Calculated properties

Zr2Nb3Re [R-3m] | DFT (r2SCAN) | density: 9.22 g/cm³ | cohesive energy: 6.53 eV/atom | states at Fermi level: 1.04 per eV per atom
LiPbF3 [R-3] | hybrid DFT (HSE06) | calculated band gap: 4.66 eV
CuNiF6 [R-3] | DFT (r2SCAN) | density: 4.52 g/cm³ | cohesive energy: 3.52 eV/atom
TiPdGe [F-43m] | DFT (LDA) | elastic constant C44: 81.58 GPa | Poisson's ratio (Hill average): 0.339 | longitudinal speed of sound in a polycrystal: 5.621 km/s | transverse speed of sound in a polycrystal: 2.772 km/s | elastic Debye temperature: 363.7 K
YGeTe3 [R-3] | r²SCAN+rVV10 | density: 5.38 g/cm³ | energy above competing phases: 2 meV/atom | cohesive energy: 4.06 eV/atom
Mg2ClBr3 [P2/m], sheet, 2 layers | SevenNet-0+D3(BJ) (machine-learned potential) | cleavage energy: 0.17 J/m²
BaB2H2 [P-3m1] | MACE-MPA-0 (machine-learned potential) | formation energy: 0.09 eV per atom
Heusler LuPd2In | DFT (r2SCAN) | density: 11.29 g/cm³ | energy above competing phases: -50 meV/atom | cohesive energy: 4.62 eV/atom | states at Fermi level: 0.43 per eV per atom